| crystal | symmetry | functional | result |
|---|---|---|---|
| CoNiCuAl2 | P3m1, no. 156 | r²SCAN-L | volume of the unit cell (5 atoms) 65.38 Å³ |
| Mn5B2Sn | I4/mcm, no. 140 | PBEsol | unit cell volume (32 atoms) 357.6 Å³; volume per atom 11.17 Å³ |
| CsRbF4 | I41/amd | PBEsol | volume of the conventional unit cell (48 atoms) 904.8 Å³; volume per atom 18.85 Å³ |
| Sc2SiSe | I41/amd | r²SCAN+rVV10 | cell volume 325.4 Å³; number of atoms in the cell 16 |
| Sn3Ge5 | Cm, no. 8 | HSE06 | conventional cell volume 436.6 Å³; number of formula units Z 2 |
| InSb2Se3 | C2/m, no. 12 | r²SCAN+rVV10 | cell volume V (24 atoms) 759.4 Å³ |
| Li2O | Pnma, no. 62 | PET-OMat-S (machine-learned potential) | unit cell volume 94.37 Å³; number of formula units Z 4 |
| HgAl2Te4 | I-4 | HSE06 | cell volume V 460.0 Å³; number of formula units Z 2; volume per atom 32.86 Å³ |
| SiGe | R3m, no. 160 | SevenNet-0 (machine-learned potential) | volume of the conventional unit cell (hexagonal axes) 659.4 Å³; number of formula units Z 15 |
| Ba2SiO4 | Cmc21, no. 36 | PBE | unit cell volume 497.0 Å³; number of formula units Z 4 |
| BaSnF5 | I4/mmm | r2SCAN | cell volume V 534.5 Å³; number of formula units Z 4; volume per atom 19.09 Å³ |
| Li2RaPbSe4 | I-42m, no. 121 | r2SCAN | cell volume (16 atoms) 463.8 Å³ |